Simulation summary

Formula	Symmetry	Case	Method	Direction-averaged in-plane stress σip (positive for tension) [GPa]
rhombohedral BaBiO3	R-3	+1.5% biaxial strain in the (11-20) plane	r²SCAN+rVV10	2.000